Formula; Functional; Remark; Result
cubic TiN(100)/orthorhombic InSbS3(001) interface; r2SCAN+rVV10 with HSE06 band edges; this method failed a lab check: a barrier's change between two metals on one substrate; "φ_Bn 0.128 eV; φ_Bp 2.02 eV"
4H-SiC–a-Si0.7Nb0.3O1.84N0.2 interface; r2SCAN with hybrid band edges; "a learned potential made the glass; this method failed a lab check: barrier for electrons"; conduction-edge offset (barrier for electrons) 0.563 eV
fcc Pt(100)/α-SrBr2(001) interface; r2SCAN+rVV10 with HSE06 band edges; this method failed a lab check: a barrier's change between two metals on one substrate; "φ_Bn 3.07 eV; φ_Bp 2.44 eV"
GaN(10-10) with a PdGa5 overlayer; r2SCAN with HSE06 band edges; this method failed its lab check; "φ_Bn 1.06 eV; φ_Bp 2.10 eV"
N-terminated diamond(001) with a Ru2Si overlayer; r2SCAN with HSE06 band edges; this method failed its lab check; "φ_Bn 2.79 eV; φ_Bp 2.50 eV"
CdSe(000-1) with a V overlayer; r2SCAN with HSE06 band edges; "this method failed a lab check: a barrier's change between two contacts on one III–V crystal; this method failed a lab check: a barrier's change between two nitrides or other such compounds on Si or Ge"; "φ_Bn 0.16 eV; φ_Bp 1.26 eV"
fcc Pt(100)/orthorhombic PdS2(001) interface; r2SCAN+rVV10 with HSE06 band edges; this method failed a lab check: a barrier's change between two metals on one substrate; "φ_Bn 0.33 eV; φ_Bp 0.58 eV"
AlAs(001) with a Sb overlayer; r2SCAN with HSE06 band edges; "this method failed a lab check: a barrier's change between two contacts on one III–V crystal; this method failed a lab check: a barrier's change between two nitrides or other such compounds on Si or Ge"; "φ_Bn 0.622 eV; φ_Bp 1.37 eV"
In(001)/GaS monolayer contact; r2SCAN+rVV10 with HSE06 band edges; this method failed a lab check: a barrier's change between two contacts, against spectra; "φ_Bn 0.507 eV; φ_Bp 2.77 eV"
interface between Al3Sc(111) and AlF3(11−20); r2SCAN+rVV10 with HSE06 band edges; -; φ_Bn 1.83 eV
NiSi2(111)/ZrS2 monolayer contact; r2SCAN+rVV10 with HSE06 band edges; this method failed a lab check: a barrier's change between two contacts, against spectra; "φ_Bn 0.433 eV; φ_Bp 1.553 eV"
Zr on InAlP2(110); r2SCAN with HSE06 band edges; "this method failed a lab check: a barrier's change between two contacts on one III–V crystal; this method failed a lab check: a barrier's change between two nitrides or other such compounds on Si or Ge"; "φ_Bn 0.936 eV; φ_Bp 1.30 eV"
H-terminated diamond(001) with an Os overlayer; r2SCAN with HSE06 band edges; this method failed its lab check; "φ_Bn 4.91 eV; φ_Bp 0.39 eV"
AlGaN2(0001) with a Sc3FeC4 overlayer; r2SCAN with HSE06 band edges; this method failed its lab check; "φ_Bn 0.01 eV; φ_Bp 4.17 eV"
NbIr3 on CdSe(000-1); r2SCAN with HSE06 band edges; this method failed its lab check; "φ_Bn 0.38 eV; φ_Bp 1.03 eV"
hexagonal Nd(0001)/cubic BaS(100) interface; r2SCAN+rVV10 with HSE06 band edges; "this method failed a lab check: a barrier's change between two metals on one substrate; 4f levels left out"; "φ_Bn 0.26 eV; φ_Bp 2.81 eV"
Fm-3m Al(111) on P21/c As2Se3(010); r2SCAN+rVV10 with HSE06 band edges; this method failed a lab check: a barrier's change between two metals on one substrate; "φ_Bn 0.899 eV; φ_Bp 1.07 eV"
delafossite PtCoO2(01-12)/hexagonal Sc2O2S(0001) interface; r2SCAN+rVV10 with HSE06 band edges; this method failed a lab check: a barrier's change between two metals on one substrate; "φ_Bn 1.43 eV; φ_Bp 1.81 eV"
ZnO(10-10) with an YB12 overlayer; r2SCAN with HSE06 band edges; this method failed its lab check; "φ_Bn -0.29 eV; φ_Bp 2.79 eV"
cubic TiN(100)/monoclinic Zn2V2O7(021) interface; r2SCAN+rVV10 with HSE06 band edges; this method failed a lab check: a barrier's change between two metals on one substrate; "φ_Bn 0.26 eV; φ_Bp 3.19 eV"
face-centered cubic Ag(110)/trigonal BaMg2P2(10-11) interface, lattice match 3; r2SCAN+rVV10 with HSE06 band edges; this method failed a lab check: a barrier's change between two metals on one substrate; "φ_Bn 0.426 eV; φ_Bp 1.33 eV"
interface between Sn(100) and ThO2(111); r2SCAN+rVV10 with HSE06 band edges; -; φ_Bn 2.37 eV
tetragonal Ti5Se4(110)/orthorhombic GeS(100) interface; r2SCAN+rVV10 with HSE06 band edges; this method failed a lab check: a barrier's change between two metals on one substrate; "φ_Bn 0.44 eV; φ_Bp 1.25 eV"
Fm-3m Au(100) on P42/mnm GeO2(100); r2SCAN+rVV10 with HSE06 band edges; this method failed a lab check: a barrier's change between two metals on one substrate; "φ_Bn -0.22 eV; φ_Bp 3.97 eV"
3C-SiC(001) with a La2Sb overlayer; r2SCAN with HSE06 band edges; this method failed its lab check; "φ_Bn 0.34 eV; φ_Bp 1.88 eV"
c-BN(001) with a TaNi2Ga overlayer; r2SCAN with HSE06 band edges; this method failed its lab check; "φ_Bn 2.80 eV; φ_Bp 2.99 eV"
hexagonal Re(10-10)/tetragonal InGaSb2(100) [zincblende (110)] interface; r2SCAN+rVV10 with HSE06 band edges; this method failed a lab check: a barrier's change between two metals on one substrate; "φ_Bn -0.100 eV; φ_Bp 0.213 eV"
CoAl on Ge(111); r2SCAN with HSE06 band edges; this method failed its lab check; "φ_Bn 0.30 eV; φ_Bp 0.35 eV"
hexagonal TiB2(10-11)/rhombohedral Ga2O3(0001) interface; r2SCAN+rVV10 with HSE06 band edges; this method failed a lab check: a barrier's change between two metals on one substrate; "φ_Bn 1.22 eV; φ_Bp 3.42 eV"
tetragonal TiAl3(101)/chalcopyrite ZnSnSb2(110) interface; r2SCAN+rVV10 with HSE06 band edges; this method failed a lab check: a barrier's change between two metals on one substrate; "φ_Bn 0.22 eV; φ_Bp 0.14 eV"
fcc Cu(111)/orthorhombic PdF4(110) interface; r2SCAN+rVV10 with HSE06 band edges; this method failed a lab check: a barrier's change between two metals on one substrate; "φ_Bn 0.817 eV; φ_Bp 2.14 eV"
GaN–a-Si0.7Sn0.3O2 interface; r2SCAN with hybrid band edges; "a learned potential made the glass; this method failed a lab check: barrier for electrons"; conduction-edge offset (barrier for electrons) 1.049 eV